According to PBEsol, monoclinic TaNi3 has a μ_spin(Ni) of 0.00 μ_B.